Computed values

r2SCAN predicts that Sn<sub>5</sub>GeSi<sub>2</sub>C<sub>2</sub> (space group Cm) has an average bond length from Si to its 4 closest atoms of 2.560 Å and an average bond length from C to its 4 closest atoms of 2.240 Å.